{"compound": "tetragonal Ag1 Li1 S1", "space_group": "I4/mmm, No. 139", "method": "SevenNet-0 (machine-learned potential)", "unit-cell volume [Å³]": 559.3, "number of formula units Z": 8, "volume per atom [Å³]": 23.30}